YAgSi [P-62m, #189], CB electrons
functional: HSE06 + SOC
highest power factor over relaxation time (300 K): 3.7 ×10¹⁰ W/(m K² s)
highest power factor over relaxation time (600 K): 8.3 ×10¹⁰ W/(m K² s)
highest power factor over relaxation time (900 K): 11 ×10¹⁰ W/(m K² s)

Cs<sub>2</sub>LiAsO<sub>4</sub> [Cmc2<sub>1</sub>, #36], positive charge carriers (holes)
functional: HSE06 + SOC
remark: The holes are so heavy that they may hop rather than move in bands, which the calculation assumes
highest power factor over relaxation time (300 K): 10 ×10¹⁰ W/(m K² s)
highest power factor over relaxation time (600 K): 12 ×10¹⁰ W/(m K² s)
highest power factor over relaxation time (900 K): 12 ×10¹⁰ W/(m K² s)

Ca<sub>5</sub>ZnO<sub>6</sub> [C2/m, #12], CB electrons
functional: r²SCAN + SOC
highest power factor over relaxation time (with a coefficient of at least 100 microvolt per K, 300 K): 2.7 ×10¹⁰ W/(m K² s)
highest power factor over relaxation time (with a coefficient of at least 100 microvolt per K, 600 K): 7.4 ×10¹⁰ W/(m K² s)
highest power factor over relaxation time (with a coefficient of at least 100 microvolt per K, 900 K): 29 ×10¹⁰ W/(m K² s)

Hg3BeS4 [I-42m], electrons
functional: r²SCAN + SOC
remark: The undoped crystal's own electrons and holes change the coefficient by 10 μV/K or more up to 10¹⁸ per cm³ at 900 K, and the second set's often at heavier doping and lower temperature too. Those values hang on the gap, and on giving electrons and holes the same relaxation time. r2SCAN usually makes a gap too narrow. HSE06 gives these bands a gap of 1.38 eV
highest power factor over relaxation time (300 K): 1.3 ×10¹⁰ W/(m K² s)
highest power factor over relaxation time (600 K): 3.5 ×10¹⁰ W/(m K² s)
highest power factor over relaxation time (900 K): 6.5 ×10¹⁰ W/(m K² s)